Computed values

Q: What does r2SCAN, for one domain at 0 K give for HfGeC6 (#186)?
A: The unsigned longitudinal piezoelectric modulus d in the c direction is 0.1 pC/N.